{"compound": "monoclinic Sr2PtGeN", "space_group": "P21/m", "method": "r2SCAN meta-GGA", "stiffness coefficient c46 [GPa]": -2.4}
{"compound": "trigonal Tl3Bi2Cl9", "space_group": "P321", "method": "r2SCAN with spin–orbit coupling", "valence-band spin-splitting energy [meV]": 0.00, "conduction band spin-splitting energy [meV]": 19, "k-linear conduction-band spin-splitting coefficient [eV Å]": 0.29}